| compound | symmetry | system | functional | E$_{vac}$ − E$_F$ [eV] |
|---|---|---|---|---|
| monoclinic AgFeO$_2$ (silver iron oxide) | C2/c, #15 | (001) facet, d$_{slab}$ = 9.9 Å | PBEsol | 4.37 |
| orthorhombic Ti$_3$Mo$_3$B$_4$ (titanium molybdenum boride) | Amm2, #38 | (120) facet | r²SCAN | 4.47 |
| NaZrPd6 | P4/mmm | (100) surface | r²SCAN | 3.40 |
| orthorhombic ScPd$_3$Sn intermetallic | Cmcm, #63 | (010) facet | r²SCAN | 3.91 |
| SrAuGa | Pnma | (101) surface | r²SCAN | 2.40 |
| Y2Ir | Fm-3m | (211) surface | r²SCAN | 2.89 |
| tetragonal CoPt$_8$ intermetallic | I4/mmm, #139 | (411) facet | r²SCAN | 5.44 |
| CaCdSn | P-62m | (0001) surface, ending in Ca3Sn over Cd3Sn2 | r²SCAN | 2.91 |